{"compound": "C12H12AgN5O5S", "space_group": "P-1", "method": "r2SCAN+rVV10", "mean Bader charge on silver atoms [e]": 0.67, "mean Bader charge on carbon atoms [e]": 0.24, "mean Bader charge on oxygen atoms [e]": -0.85, "mean Bader charge on nitrogen atoms [e]": -0.62, "mean Bader charge on hydrogen atoms [e]": 0.28, "mean Bader charge on sulfur atoms [e]": 0.39}
{"compound": "PbCl2-type cadmium(II) fluoride", "method": "DFT (r2SCAN)", "remark": "doubtful: two programs disagree under PBEsol", "unit-cell edge length a [Å]": 5.831}
{"compound": "ordered Rb0.8Li0.2I", "space_group": "R-3m", "method": "r2SCAN+rVV10", "E above hull [meV/atom]": 42, "crystal binding energy relative to isolated atoms [eV per atom]": 2.83, "density [g/cm^3]": 3.73, "formation energy with SOC [eV per atom]": -1.593}
{"compound": "LiAc2NpS5", "space_group": "Cmc21", "method": "DFT (r2SCAN)", "magnitude of the Np spin magnetic moment with spin-orbit coupling [μ_B]": 3.42}
{"compound": "Sr3Mg2Sb4", "space_group": "C2/m", "method": "r2SCAN+rVV10", "ΔH_f [eV per atom]": -1.01}
{"compound": "Ba3NbO6", "space_group": "P1", "method": "DFT (r2SCAN)", "ΔH_f [eV per atom]": -2.86}
{"compound": "Hg3S2Te", "space_group": "P63mc", "method": "DFT (r2SCAN)", "volume [Å³/atom]": 29.2}
{"compound": "ordered SrMo2Si1.5Ge0.5C", "space_group": "I4mm", "method": "MACE-MPA-0 (machine-learned potential)", "volume [Å³/atom]": 16.9}